Simulation summary

Crystal  Space group  Theory  Mean Bader basin volume (K) [Å³]  Mean Bader basin volume (Zn) [Å³]  Mean Bader basin volume (Tl) [Å³]  Mean Bader basin volume (Sb) [Å³]
KZn2TlSb2  No. 164  r2SCAN+rVV10  22.9  20.8  32.0  40.7